Computed values

crystal  symmetry  case  theory  remark  result
LaHfSbO6  P312  -  DFT (r2SCAN)  -  maximum phonon frequency 683 cm⁻¹; maximum ωLO(Γ) 683 cm⁻¹; centroid of the phonon DOS 347 cm⁻¹; ΘD from the first moment of the phonon DOS 665 K; maximum phonon gap 56 cm⁻¹; E_ZPE 64.5 meV atom⁻¹
ClMgS2Sb  C2/m  -  DFT (PBEsol)  -  average electron effective mass 0.38 mₑ
FeAs2O  Pmc21  -  r2SCAN+rVV10  elastically unstable  elastic tensor component C44 5.6 GPa; elastic tensor component C55 27.8 GPa; elastic tensor component C66 -5.2 GPa
Ba8PdAu2  C2/m  -  DFT (r2SCAN)  -  Pugh ratio (K/G) 2.34; compressional wave velocity 2.20 km s⁻¹; shear-wave speed cs 1.15 km s⁻¹; average sound velocity 1.29 km s⁻¹; θD 105 K; theoretical minimum κL 0.19 W/m·K
BiSbZr4  I4mm  -  DFT (r2SCAN)  -  formation enthalpy -0.58 eV atom⁻¹
CdGa4Sb4Se (11-23) surface  R3m  -  DFT (r2SCAN)  -  E_surf 0.63 J/m^2
ordered Hf0.25Zr0.75AuAl  Imm2  -  DFT (r2SCAN)  -  volume 18.6 Å3/atom
Ba2LaO6Zr  C2/m  -1.6% uniaxial strain parallel to [010]  hybrid DFT (HSE06)  -  near-Fermi-level density of states (DOS, window half-width ≈ 0.2 eV) 0.813 states/eV per atom; E_strain 1.689 meV atom⁻¹; axial stress under uniaxial loading (tensile positive) -2.125 GPa